Simulation summary

| formula | symmetry | system | theory | remark | result |
|---|---|---|---|---|---|
| GaCo5S8 | F-43m | - | r2SCAN+U and HSE06 | - | static dielectric constant 14.0 |
| Sc0.875Y0.125AlO3 | Pnma | chemically disordered alloy | HSE | - | gaps to the conduction edge at other points (zone-boundary point k = (0, 0.5, 0.5)) 6.60 eV; gaps to the conduction edge at other points (near k = (0, 0, 0.27)) 6.67 eV; gaps to the conduction edge at other points (near k = (0, 0.43, 0)) 6.69 eV; gaps to the conduction edge at other points (zone-boundary point k = (0.5, 0, 0)) 6.74 eV; gaps to the conduction edge at other points (near k = (0.33, 0, 0)) 6.75 eV; gaps to the conduction edge at other points (near k = (0, 0, 0.13)) 6.81 eV |
| LaBa2B18 | P4/mmm | - | r²SCAN | - | resistivity times mean free path along worst axis 81.1 ×10⁻¹⁶ Ω m² |
| W3SeS5 | Cmc21 | - | HSE | - | theoretical band gap 1.50 eV |
| MnZnMg2O4 | I-42m | - | r2SCAN+U | - | elastic constant (C11) 158 GPa; elastic constant (C12) 116 GPa; elastic constant (C13) 117 GPa; elastic constant (C33) 153 GPa; elastic constant (C44) 68.6 GPa; elastic constant (C66) 67.1 GPa |
| IrRhSr2Si2 | P-4m2 | 193Ir Mössbauer effect | r2SCAN+rVV10 | - | isomer shift against Ir metal (Ir) 0.16 mm/s |
| CdCsBr3 | P63/mmc | barium-for-cesium substitution, in the growth that favours it most | r2SCAN+rVV10 with HSE06 band edges | - | formation energy with Fermi level in mid gap 0.38 eV |
| OsBiO4 | Cmcm | - | HSE | - | theoretical least direct gap 1.98 eV |
| Al2SbAs | I-42d | Sb on Al's site | HSE | - | transition level above valence band (+2/+1) 0.66 eV; transition level below conduction band (+2/+1) 1.17 eV; transition level above valence band (+1/0) 1.06 eV; transition level below conduction band (+1/0) 0.77 eV |
| Ca3Cu2Al7 | R-3m | - | r²SCAN | - | elastic constant (C11) 135 GPa; elastic constant (C12) 36.6 GPa; elastic constant (C13) 38.0 GPa; elastic constant (C33) 154 GPa; elastic constant (C44) 56.0 GPa; elastic constant (C14) -3.4 GPa |
| MgPdAgIn | F-43m | - | MACE-MPA-0 (machine-learned potential) | - | lowest optical phonon at the zone centre (negative if imaginary) 84.50 cm⁻¹ |
| Hg2Ir2B | Cmcm | - | r²SCAN | - | formation energy 0.09 eV per atom |
| Au4Pd5V | P4/mmm | - | r²SCAN | - | resistivity times mean free path along worst axis 31.9 ×10⁻¹⁶ Ω m² |
| Sc6Mg5Sn | Cmmm | - | r²SCAN | - | elastic constant (C11) 122 GPa; elastic constant (C12) -3.8 GPa; elastic constant (C13) 50.0 GPa; elastic constant (C22) 123 GPa; elastic constant (C23) 47.2 GPa; elastic constant (C33) 74.0 GPa |
| TiS2 | P63mc | - | r2SCAN+rVV10 | has imaginary modes; may be too low, without LO-TO splitting | highest phonon frequency 400 cm-1 |
| wurtzite ZnO | P63mc | hafnium-for-zinc substitution | r2SCAN with HSE06 band edges | further charges may be stable | transition level above valence band (+2/+1) 2.40 eV; transition level below conduction band (+2/+1) 0.13 eV; transition level below conduction band (+1/0) 0.03 eV |
| SnGe3S4 | Pm | -1.2% biaxial strain in the (001) plane | rVV10 | - | lowest optical phonon at the zone centre (negative if imaginary) 39.76 cm⁻¹ |
| TlScS2O8 | P-3m1 | - | r²SCAN | - | formation energy -2.00 eV per atom |
| In2Rh4MgY | P4/mmm | - | r²SCAN | - | permittivity at 633 nm (ε1) -2.8; permittivity at 633 nm (ε2) 19 |
| Ir3ScB | Pm-3m | - | r²SCAN | - | phonon-limited resistivity at 300 K 28.0 μΩ cm |
| CdS | P63mc | yttrium-for-cadmium substitution, site 2b at 1/3 2/3 0.17 | HSE | - | transition level above valence band (+1/0) 2.14 eV; transition level below conduction band (+1/0) 0.03 eV |
| In2PdSc6 | P-62m | - | r²SCAN | - | states at the Fermi level 0.67 per eV per atom |
| YNiIn5 | P4/mmm | - | r²SCAN | - | shear modulus 27.7 GPa; Young's modulus 73.5 GPa; Poisson ratio 0.33; density 7.68 g/cm³; hydrostatic bulk modulus 71.3 GPa; universal anisotropy index 0.96 |
| NiAs-type MgTe | P63/mmc | Mg vacancy | r2SCAN+rVV10 with HSE06 band edges | - | zero phonon line (electron capture at charge +2) 0.88 eV; relaxation energy (electron capture at charge +2) 0.77 eV; mean phonon energy (electron capture at charge +2) 13 meV; lower bound on the Huang Rhys factor (electron capture at charge +2) 59.0; classical barrier to nonradiative capture (electron capture at charge +2) 0.00 eV |
| HgMg2Se3 | Cc | at 300 K | r2SCAN+rVV10 | - | lattice thermal conductivity (a) 1.2 W/(m K); lattice thermal conductivity (b) 0.96 W/(m K); lattice thermal conductivity (c) 1.3 W/(m K) |
| Ce2FeO5 | Pnma | - | r2SCAN+U | - | mean Bader basin volume (Ce) 16.6 Å³; mean Bader basin volume (Fe) 9.2 Å³; mean Bader basin volume (O) 14.6 Å³ |
| Sn7Ti3O20 | Cmmm | titanium vacancy, site 2a at 0 0 0 | HSE | further charges may be stable | transition level above valence band (+2/+1) 0.01 eV; transition level below conduction band (+2/+1) 3.69 eV; transition level above valence band (+1/0) 0.96 eV; transition level below conduction band (+1/0) 2.75 eV; transition level above valence band (0/-1) 1.75 eV; transition level below conduction band (0/-1) 1.95 eV |
| AgInGeSe4 | I-4 | at 600 K | r2SCAN+rVV10 | - | lattice thermal conductivity (a) 0.72 W/(m K); lattice thermal conductivity (b) 0.72 W/(m K); lattice thermal conductivity (c) 0.89 W/(m K) |
| AuCuF5 | P-1 | - | r²SCAN | - | field gradient Vzz (Cu) 23.0 ×10²¹ V/m²; field gradient's asymmetry (Cu) 0.30; quadrupole coupling size (Cu) 122 MHz; highest NQR line (Cu) 62.1 MHz |
| (1 1 0) CuAu2Ta surface | P4mm | 4.1 Å film | PET-OMAD-S (machine-learned potential) | - | surface energy 1.71 J/m² |
| GdNaSiS4 | P21 | - | HSE | - | theoretical band gap 3.73 eV |
| GaRhTi2 | Cmmm | - | r²SCAN | - | colour CIELAB (L*) 80; colour CIELAB (a*) -2; colour CIELAB (b*) 6; colour CIELAB (C*) 6 |